Computed values

Electrons in Cs2Li3I5 (C2/m) was studied in r2SCAN + SOC, where its Seebeck coefficient at 300 K (doping 1e+18 per cm³) equals -465 μV/K, its Seebeck coefficient at 300 K (doping 1e+19 per cm³) equals -272 μV/K, its Seebeck coefficient at 300 K (doping 1e+20 per cm³) equals -108 μV/K and its Seebeck coefficient at 300 K (doping 1e+21 per cm³) equals -16 μV/K.

GaCu$_4$Pd$_7$ (P$\bar{3}$m1, no. 164) was studied in DFT-r2SCAN, where its reflectance (450 nm) equals 54 %, its reflectance (550 nm) equals 61 %, its reflectance (633 nm) equals 65 % and its reflectance (650 nm) equals 65 %.

α-Mn$_3$O$_4$ was studied in vdW-DF3-opt2 (remark: in its own antiferromagnetic order), where its net moment equals 0.0 μB/atom. As measured, it has a saturation moment per atom of 0.267 μB (in a field of 10 kOe).

Within r2SCAN+U, CoMgLiF$_6$ (P4$_2$nm, no. 102) is found to have an electron density of states mass of 30 m_e, an effective density of conduction states at 300 K of 4.2e+21 per cm³, a distance to the next conduction band of its spin of 0.00 eV, a hole mass of 31 m_e, a hole density of states mass of 17 m_e and an effective density of valence states at 300 K of 1.8e+21 per cm³.

Co5Ni6Pt (Cmmm) was studied in DFT-r2SCAN, where its bulk modulus equals 222 GPa.

Within r2SCAN+rVV10 with HSE06 band edges, interstitial H in Cu2HgSnTe4 (I-42m) (in the growth that favours it most) is found to have a formation energy with Fermi level at valence band top (charge +1) of 1.42 eV, a formation energy with Fermi level at valence band top (charge 0) of 1.79 eV and a formation energy with Fermi level at valence band top (charge -1) of 2.71 eV.

Within DFT-r2SCAN, BaCa(BO3)F (Cm) is found to have a mean Bader charge (Ba) of 1.66 e, a mean Bader charge (Ca) of 1.61 e, a mean Bader charge (B) of 2.39 e, a mean Bader charge (O) of -1.60 e and a mean Bader charge (F) of -0.85 e.

Within r2SCAN + SOC, Rh$_3$V$_2$Nb (P4/mmm, no. 123) is found to have a magnetic anisotropy constant of 0.12 MJ/m³ and a magnetic anisotropy energy of 0.032 meV per magnetic atom.

Within r2SCAN+rVV10, the (110) surface of C6H5Br3Se (C2/c) (ending in H over H2Br2) is found to have an outer atoms move out from slab middle (H) of -0.16 Å.

Al$_2$Ga$_2$Au$_3$CuTe$_8$ (P2, no. 3) was studied in AMSET without the carriers' screening of phonons (r2SCAN's bands fitted to HSE06's, with spin-orbit coupling), where its share of polar phonons in the pure crystal's scattering of holes at 900 K equals 94 %, its ratio of the best axis's peak power factor with holes at 900 K by AMSET to the worst axis's at that doping equals 1.5, its peak power factor with holes at 900 K by AMSET along the best axis equals 20.7 μW/(cm K²), its conductivity with 10¹⁹ holes per cm³ at 900 K by AMSET equals 45 S/cm and its mobility with 10¹⁹ holes per cm³ at 900 K by AMSET equals 28 cm²/(V s).

Holes in BaTaSe3 (P63/mmc) was studied in r2SCAN + SOC (remark: The undoped crystal's own electrons and holes change the coefficient by 10 μV/K or more up to 10²¹ per cm³ at 300 K, up to 10²¹ at 600 K and up to 10²¹ at 900 K, and the second set's often at heavier doping and lower temperature too. Those values, of which some even have their sign reversed, hang on the overlap, and on giving electrons and holes the same relaxation time. r2SCAN can close a real gap), where its Seebeck coefficient at 300 K (doping 1e+18 per cm³) equals 3 μV/K, its Seebeck coefficient at 300 K (doping 1e+19 per cm³) equals 3 μV/K, its Seebeck coefficient at 300 K (doping 1e+20 per cm³) equals 2 μV/K and its Seebeck coefficient at 300 K (doping 1e+21 per cm³) equals -3 μV/K.

Pt$_2$MoGe$_3$ (Pmc2$_1$, no. 26) was studied in DFT-r2SCAN, where its mean Bader basin volume (Mo) equals 14.9 Å³, its mean Bader basin volume (Pt) equals 19.0 Å³ and its mean Bader basin volume (Ge) equals 14.2 Å³.

GaNiPt$_2$ (P4/mmm, no. 123) was studied in DFT-r2SCAN, where its bulk modulus equals 223 GPa.

Within DD-RSH-CAM, an O vacancy defect in WLu$_2$O$_6$ (P2/c, no. 13) (4g site at (0.35, 0.03, 0.07)) (remark: further charges may be stable) is found to have a transition level above valence band (+2/+1) of 4.24 eV, a transition level below conduction band (+2/+1) of 1.60 eV, a transition level above valence band (+1/0) of 4.55 eV and a transition level below conduction band (+1/0) of 1.29 eV.

Within DFT-r2SCAN, the MoSi$_2$–BP (110) interface is found to have an interface energy of 2.18 J/m².

Within PET-OMat-S (machine-learned potential), KCu4P3 (R-3m) is found to have a bulk modulus of 63 GPa.

HfCu$_2$Te$_2$Se (C2/m, no. 12) was studied in r2SCAN shifted to the HSE06 gap, where its computed onset above band gap equals 0.34 eV, its onset of direct absorption at 10 per μm equals 1.61 eV, its direct absorption at 589 nm equals 14 per μm and its efficiency of an ideal solar cell 0.5 μm thick by direct absorption equals 10.7 %.

Ga$_3$Pt$_2$Sc$_3$ (P$\bar{6}$2m, no. 189) was studied in DFT-r2SCAN, where its interband ε2 (3 eV) equals 13 and its interband ε2 (5 eV) equals 8.6.

Within r2SCAN+U, Zn$_2$MnP$_2$O$_8$ (P2$_1$/c, no. 14) is found to have a Neel temperature of 4.4 K, a mean field temperature of 6.3 K, a Curie Weiss temperature of -7.0 K, a magnon bandwidth of 0.69 meV, a fastest magnon speed of 0.45 km/s and a slowest magnon speed of 0.16 km/s.

NiO (Fm$\bar{3}$m, no. 225) (u: 6.0, double counting: following, bands: r2scan, kelvin: 600) was studied in r2SCAN+DMFT at 600 K with U = 6 eV, where its magnetic ions' share of the states at the poorer edge of the gap by DMFT, taken as 0 if there is no gap or a wide band sets it equals 57 %.

Cs$_2$TeSe$_4$ (C2/m, no. 12) was studied in DFT-HSE06, where its computed band gap equals 1.7 eV.

Within DFT (LDA), ordered Rb$_{0.5}$Cs$_{0.5}$O$_3$ (Cmmm, no. 65) is found to have a computed band gap of 0.0 eV.

SnSrK$_2$Te$_4$ (I$\bar{4}$2m, no. 121) was studied in r2SCAN+rVV10, where its electrons per atom (filled shells, K 3p) equals 6.0, its band centre from the valence band top (filled shells, K 3p) equals -13.63 eV, its electrons per atom (filled shells, Sn 5s) equals 1.4, its band centre from the valence band top (filled shells, Sn 5s) equals -7.47 eV, its electrons per atom (filled shells, Sn 5p) equals 2.3 and its electrons per atom (filled shells, Te 5s) equals 1.8.

Within DFT-r2SCAN, a neutral Al-on-As antisite in ordered AlP$_{0.5}$As$_{0.5}$ (Pca2$_1$, no. 29) (32-atom simulation cell) is found to have a computed widest gap near the Fermi level of 0.486 eV and a computed gap between filled and empty levels of 0.486 eV.

K2SrHfH8 (I-4) was studied in DFT-r2SCAN, where its mean electron mass equals 0.85 m_e.

Li substituting for Cd in CdSe (P6$_3$mc, no. 186) (Wyckoff position 2b at (1/3, 2/3, 0.25)) was studied in DFT-HSE06 (remark: further charges may be stable), where its transition level above valence band (+1/-1) equals 0.18 eV and its transition level below conduction band (+1/-1) equals 1.37 eV.

Within r2SCAN+U, GaFe$_2$O$_4$ (C2/c, no. 15) is found to have a distance to the next valence band of its spin of 0.04 eV.

Within DFT-r2SCAN, Ni$_2$FeTa (P4/mmm, no. 123) is found to have a unscreened plasma energy of free electrons of 3.49 eV, a lowest plasmon of 16.78 eV, a sunlight absorbed by an opaque piece of 41 %, a daylight through a 10 nm film of 12 %, a width of hyperbolic range of 0.00 eV and a mean interband ε2 from 800 to 2500 nm of 34.

PtCs$_2$Sb$_2$ (Cmcm, no. 63) was studied in r2SCAN+rVV10, where its elastic constant (C44) equals 8.7 GPa, its elastic constant (C55) equals 5.9 GPa and its elastic constant (C66) equals 10.4 GPa.

Sn$_3$TiLa (P6$_3$/mmc, no. 194) was studied in DFT-r2SCAN, where its permittivity at 633 nm (ε1) equals 8.9 and its permittivity at 633 nm (ε2) equals 32.

Within DFT-r2SCAN, In$_{12}$Cu$_7$Ca$_2$ (P$\bar{3}$, no. 147) is found to have an energy of formation of -0.1 eV/atom.

Sn$_2$HfSiO$_8$ (I$\bar{4}$m2, no. 119) was studied in DFT-PBEsol, where its lowest optical phonon at the zone centre (negative if imaginary) equals 91.21 cm⁻¹, its mean electronic relative permittivity equals 4.498, its mean lattice thermal conductivity at 300 K equals 2.568 W/(m K), its lattice thermal conductivity across the c axis at 300 K equals 2.628 W/(m K), its lattice thermal conductivity along the c axis at 300 K equals 2.448 W/(m K) and its mean lattice thermal conductivity at 300 K with a single isotope of each element equals 2.574 W/(m K).